* Sc3BiAs (space group Pnma): r²SCAN cell volume V (Z = 4) 462.8 Å³
* InGa2N3 (space group P3m1): SevenNet-l3i5 (machine-learned potential) cell volume V 79.11 Å³, number of formula units Z 1
* Th2CO2 (space group P-3m1): r²SCAN cell volume V 83.45 Å³, number of formula units Z 1
* Ti2Cu3 (space group C2/m): HSEsol cell volume V (10 atoms) 134.4 Å³, volume per atom 13.44 Å³
* rock-salt ZrC (space group Fm-3m): PET-OMat-S (machine-learned potential) cell volume V 104.5 Å³, number of formula units Z 4
* Ti3VW2Rh3Ga3 (space group Imm2): PBEsol (remark: not the ground state) cell volume V (Z = 2) 346.5 Å³
* ScZrAuZn (space group P4mm): MACE-MPA-0 (machine-learned potential) cell volume V (4 atoms) 76.88 Å³, volume per atom 19.22 Å³
* CuGeAsS (space group Pmn2_1): HSE06 cell volume V 163.0 Å³, number of formula units Z 2, volume per atom 20.38 Å³